compound & symmetry & theory & result \\
\hline
Sc$_4$GaAlN$_2$ & P$\bar{6}$m2 & r²SCAN & principal component of the electric field gradient at the gallium site -18.6 ×10²¹ V/m²; quadrupole asymmetry parameter for gallium 0.00; magnitude of C$_Q$(Ga) 77.0 MHz; frequency of the uppermost Ga NQR line 38.5 MHz; principal component of the electric field gradient at the aluminum site -5.50 ×10²¹ V/m²; quadrupole asymmetry parameter for aluminum 0.00 \\
Sb3O2S2 & C2/m & r2SCAN+rVV10 & principal component of the electric field gradient at the oxygen site -7.77 ×10²¹ V/m²; quadrupole asymmetry parameter for oxygen 0.18; magnitude of C$_Q$(O) 4.81 MHz; frequency of the uppermost O NQR line 1.43 MHz; principal component of the electric field gradient at the sulfur site 6.09 ×10²¹ V/m²; quadrupole asymmetry parameter for sulfur 0.89 \\
PbCdZnO4 & Imma & r²SCAN & principal component of the electric field gradient at the lead site -20.8 ×10²¹ V/m²; quadrupole asymmetry parameter for lead 0.45; principal component of the electric field gradient at the cadmium site -4.20 ×10²¹ V/m²; quadrupole asymmetry parameter for cadmium 0.40; principal component of the electric field gradient at the zinc site 1.37 ×10²¹ V/m²; quadrupole asymmetry parameter for zinc 0.57 \\
Sr$_2$ZnO$_2$IBr & I4mm & r2SCAN+rVV10 & principal component of the electric field gradient at the bromine site 0.89 ×10²¹ V/m²; quadrupole asymmetry parameter for bromine 0.00; magnitude of C$_Q$(Br) 6.66 MHz; frequency of the uppermost Br NQR line 3.33 MHz \\
C8H9CoNO6 & P-1 & r2SCAN+rVV10 & principal component of the electric field gradient at the nitrogen site -6.17 ×10²¹ V/m²; quadrupole asymmetry parameter for nitrogen 0.47; magnitude of C$_Q$(N) 3.05 MHz; frequency of the uppermost N NQR line 2.65 MHz; principal component of the electric field gradient at the cobalt site 10.2 ×10²¹ V/m²; quadrupole asymmetry parameter for cobalt 0.82 \\
KCaCrCl$_6$ & P$\bar{3}$1c & r2SCAN+U+rVV10 & principal component of the electric field gradient at the chlorine site 11.3 ×10²¹ V/m²; quadrupole asymmetry parameter for chlorine 0.39; magnitude of C$_Q$(Cl) 22.3 MHz; frequency of the uppermost Cl NQR line 11.4 MHz \\
Ca$_2$CuScO$_3$Se & P4/nmm & r²SCAN & principal component of the electric field gradient at the copper site -0.32 ×10²¹ V/m²; quadrupole asymmetry parameter for copper 0.00; magnitude of C$_Q$(Cu) 1.71 MHz; frequency of the uppermost Cu NQR line 0.857 MHz; principal component of the electric field gradient at the scandium site 6.44 ×10²¹ V/m²; quadrupole asymmetry parameter for scandium 0.00 \\
LaGaGe$_2$O$_7$ & P2$_1$/c & r²SCAN & principal component of the electric field gradient at the lanthanum site 3.35 ×10²¹ V/m²; quadrupole asymmetry parameter for lanthanum 0.57; magnitude of C$_Q$(La) 16.7 MHz; frequency of the uppermost La NQR line 3.45 MHz; principal component of the electric field gradient at the gallium site -4.48 ×10²¹ V/m²; quadrupole asymmetry parameter for gallium 0.84 \\
RbYZnCl$_6$ & P$\bar{3}$1c & r2SCAN+rVV10 & principal component of the electric field gradient at the zinc site -0.44 ×10²¹ V/m²; quadrupole asymmetry parameter for zinc 0.00; magnitude of C$_Q$(Zn) 1.31 MHz; frequency of the uppermost Zn NQR line 0.393 MHz; principal component of the electric field gradient at the chlorine site -5.62 ×10²¹ V/m²; quadrupole asymmetry parameter for chlorine 0.95 \\
CaAu$_4$As & F$\bar{4}$3m & r²SCAN & principal component of the electric field gradient at the calcium site 0.00 ×10²¹ V/m²; principal component of the electric field gradient at the arsenic site 0.00 ×10²¹ V/m² \\
Na$_3$Fe(NH$_3$)(CN)$_5$·7H$_2$O & P$\bar{1}$ & r2SCAN+rVV10 & principal component of the electric field gradient at the iron site 4.06 ×10²¹ V/m²; quadrupole asymmetry parameter for iron 0.14 \\
Ag3RuI2Cl6 & C2/m & r2SCAN+rVV10 & principal component of the electric field gradient at the ruthenium site -9.41 ×10²¹ V/m²; quadrupole asymmetry parameter for ruthenium 0.07; magnitude of C$_Q$(Ru) 105 MHz; frequency of the uppermost Ru NQR line 31.4 MHz; principal component of the electric field gradient at the iodine site -32.5 ×10²¹ V/m²; quadrupole asymmetry parameter for iodine 0.84 \\